tetragonal Cu3Te2 in No. 99 by DFT (r2SCAN) => D(E_F) 0.37 per eV per atom